Task: estimate the r2SCAN meta-GGA result for tetragonal Ba₂Mg₄AuGe₃ in P-4m2.
Answer: theoretical density 5.24 g cm⁻³

Q: What does GGA-PBEsol give for tetragonal LaAg₄Cd₇ in I4₁/a?
A: The theoretical density is 9.12 g cm⁻³, the signed distance to the hull of all other phases (positive above) is 22 meV/atom and the Fermi-level density of states is 0.48 per eV per atom.

Q: What does r2SCAN meta-GGA give for NaTcO(AsO4) in Pna21?
A: The theoretical density is 4.06 g cm⁻³, the signed distance to the hull of all other phases (positive above) is 31 meV/atom and the cohesive energy Ec is 4.69 eV/atom.

Experiment gives Cu3ScSe3 (trigonal, Cu2Gd2/3Se2 type) a density of 6.34 g/cm³ (X-ray).
Q: What does r2SCAN meta-GGA give for rhombohedral Cu₃ScSe₃ in R-3?
A: The theoretical density is 6.07 g cm⁻³, the signed distance to the hull of all other phases (positive above) is 24 meV/atom and the cohesive energy Ec is 4.11 eV/atom.

Q: What does r2SCAN meta-GGA give for Zr6Cu7Zn16 in Fm-3m?
A: The theoretical density is 7.85 g cm⁻³.

In experiments on Ni2In3 (P-3m1), a = 4.39, c = 5.3 Å (δ', D5_13).
Task: estimate the r2SCAN meta-GGA result for Ni2In3 in P-3m1.
Answer: theoretical density 8.714 g cm⁻³, mean distance to the closest neighbouring atom 2.625 Å, unit-cell parameter a 4.380 Å, c lattice constant 5.297 Å and mean bond length between the Ni site and its 11 nearest neighbours 2.757 Å

Task: estimate the r2SCAN+rVV10 result for a-Ti₀.₃₉Ta₀.₃₇Zr₀.₂₄O₂.₁₈₅ (remark: a learned potential made the glass).
Answer: mass per unit volume 5.93 g cm⁻³

Q: What does r2SCAN+rVV10 give for a-Si₀.₉₂Zr₀.₀₈O₂ (remark: a learned potential made the glass)?
A: The mass per unit volume is 2.44 g cm⁻³.

Q: What does r2SCAN meta-GGA give for monoclinic Sr₃N₂ in C2/m?
A: The theoretical density is 4.541 g cm⁻³, the mean distance to the closest neighbouring atom is 2.553 Å, the unit-cell parameter a is 15.89 Å, the b lattice parameter is 4.059 Å, the c lattice constant is 10.07 Å and the angle β between the conventional lattice vectors a and c is 100.7 °.

Task: estimate the r2SCAN meta-GGA result for tetragonal CuLu₃Sb₂Te₂ in P-4m2.
Answer: theoretical density 6.320 g cm⁻³, mean distance to the closest neighbouring atom 2.824 Å, unit-cell parameter a 4.654 Å, c lattice constant 13.19 Å and mean bond length between the Lu site and its 4 nearest neighbours 2.920 Å

Q: What does r2SCAN+rVV10 give for Ba3SnS4 in R3m?
A: The theoretical density is 4.36 g cm⁻³, the signed distance to the hull of all other phases (positive above) is 7 meV/atom and the cohesive energy Ec is 4.79 eV/atom.

Task: estimate the r2SCAN meta-GGA result for orthorhombic Mo₂AsP in Pmm2 (superlattice period 2 + 2).
Answer: theoretical density 8.078 g cm⁻³, mean distance to the closest neighbouring atom 2.487 Å, unit-cell parameter a 3.247 Å, b lattice parameter 3.291 Å, c lattice constant 11.46 Å and average distance d_avg from P to the 6 nearest atoms 2.472 Å

Task: estimate the GGA-PBEsol result for monoclinic KTlLi₄Nb₂S₈ in Pm.
Answer: theoretical density 2.795 g cm⁻³, mean distance to the closest neighbouring atom 2.417 Å, unit-cell parameter a 5.941 Å, b lattice parameter 7.512 Å, c lattice constant 9.740 Å and angle β between the conventional lattice vectors a and c 102.8 °

Q: What does r2SCAN meta-GGA give for tetragonal LiEuN in P4₂/mmc?
A: The theoretical density is 5.82 g cm⁻³, the signed distance to the hull of all other phases (positive above) is 21 meV/atom, the cohesive energy Ec is 3.62 eV/atom and the Fermi-level density of states is 0.25 per eV per atom.

Q: What does r2SCAN meta-GGA give for orthorhombic Ti₂VGe₆ in C222?
A: The theoretical density is 7.022 g cm⁻³, the mean distance to the closest neighbouring atom is 2.624 Å, the unit-cell parameter a is 4.859 Å, the b lattice parameter is 8.455 Å, the c lattice constant is 6.705 Å and the mean bond length between the V site and its 10 nearest neighbours is 2.734 Å.

Q: What does r2SCAN+rVV10 give for monoclinic Ag₂In₂TeS₃ in C2?
A: The theoretical density is 5.29 g cm⁻³, the signed distance to the hull of all other phases (positive above) is 43 meV/atom and the cohesive energy Ec is 3.40 eV/atom.

Q: What does r2SCAN meta-GGA give for cubic Co₂₁B₆Sb₂ in Fm-3m?
A: The theoretical density is 8.87 g cm⁻³, the cohesive energy Ec is 4.96 eV/atom and the Fermi-level density of states is 0.88 per eV per atom.

Task: estimate the r2SCAN+rVV10 result for a-Si₀.₄₆Ge₀.₃₂Al₀.₂₂O₁.₈₉ (remark: a learned potential made the glass).
Answer: density (d) 2.790 g cm⁻³, Young's modulus of elasticity 62.240 GPa, mean cation coordination number 4.062, average bond length d_avg 1.693 Å and formation energy -2.567 eV/atom

Q: What does r2SCAN meta-GGA give for monoclinic Ba₂MgO₃ in C2/c?
A: The theoretical density is 5.43 g cm⁻³, the signed distance to the hull of all other phases (positive above) is 31 meV/atom and the cohesive energy Ec is 5.18 eV/atom.

Task: estimate the r2SCAN+rVV10 result for a-Ge₀.₀₇Te₀.₄₃Se₀.₅ (remark: a learned potential made the glass).
Answer: density (d) 5.013 g cm⁻³, Young's modulus of elasticity 17.6 GPa, average atomic coordination 2.26, average bond length d_avg 2.570 Å and formation energy 0.0400 eV/atom

Task: estimate the r2SCAN+rVV10 result for Rh2SnTe in P21/c.
Answer: theoretical density 9.83 g cm⁻³, signed distance to the hull of all other phases (positive above) 45 meV/atom, cohesive energy Ec 4.84 eV/atom and Fermi-level density of states 0.48 per eV per atom

Q: What does r2SCAN meta-GGA give for tetragonal TmRh₂Ge₂ in I4/mmm?
A: The theoretical density is 10.12 g cm⁻³, the signed distance to the hull of all other phases (positive above) is 10 meV/atom and the Fermi-level density of states is 0.46 per eV per atom.

Q: What does r2SCAN+rVV10 give for tetragonal Mn₂GeTe₄ in P-4m2?
A: The theoretical density is 5.44 g cm⁻³, the signed distance to the hull of all other phases (positive above) is 65 meV/atom and the cohesive energy Ec is 3.29 eV/atom.

Task: estimate the r2SCAN meta-GGA result for monoclinic YSi₂N₃ in C2/m.
Answer: theoretical density 3.98 g cm⁻³, signed distance to the hull of all other phases (positive above) 59 meV/atom and cohesive energy Ec 6.03 eV/atom

Q: What does r2SCAN meta-GGA give for tetragonal Zr₄NiGe in P4/mcc?
A: The theoretical density is 7.10 g cm⁻³, the signed distance to the hull of all other phases (positive above) is 44 meV/atom, the cohesive energy Ec is 5.73 eV/atom and the Fermi-level density of states is 0.86 per eV per atom.

As measured, PdO2 (rutile, P42/mnm) has a density of 7.44 g/cm³ (powder, pycnometric).
Task: estimate the r2SCAN+rVV10 result for cubic PdO₂ in Pa-3.
Answer: theoretical density 7.93 g cm⁻³, signed distance to the hull of all other phases (positive above) 56 meV/atom and cohesive energy Ec 3.83 eV/atom

Q: What does r2SCAN+rVV10 give for a-La₀.₈₈Ti₀.₁₂O₁.₅₆ (remark: a learned potential made the glass)?
A: The mass per unit volume is 6.06 g cm⁻³.

Q: What does r2SCAN meta-GGA give for tetragonal Hf₃₁WO₆₄ in P-42m?
A: The theoretical density is 10.55 g cm⁻³, the signed distance to the hull of all other phases (positive above) is 60 meV/atom and the cohesive energy Ec is 7.72 eV/atom.

Task: estimate the r2SCAN meta-GGA result for hexagonal Ba₃Sr₃Ag₂In in P-62m.
Answer: theoretical density 4.50 g cm⁻³

Q: What does r2SCAN meta-GGA give for tetragonal Pt₂MnAl in I4/mmm?
A: The theoretical density is 13.4 g cm⁻³.

Q: What does r2SCAN+rVV10 give for a-Hf₀.₇₉Ta₀.₁₂Si₀.₀₉O₂.₀₆ (remark: a learned potential made the glass)?
A: The density (d) is 8.824 g cm⁻³, the Young's modulus of elasticity is 146.476 GPa, the mean cation coordination number is 6.263, the average bond length d_avg is 2.069 Å and the formation energy is -3.563 eV/atom.

Measurements on Mg2InSbO6 (rhombohedral Mg3TeO6 type, R-3) find a density of 5.43 g/cm³ (X-ray density).
Q: What does r2SCAN meta-GGA give for rhombohedral Mg₂InSbO₆ in R3?
A: The theoretical density is 5.66 g cm⁻³, the signed distance to the hull of all other phases (positive above) is -3 meV/atom and the cohesive energy Ec is 4.77 eV/atom.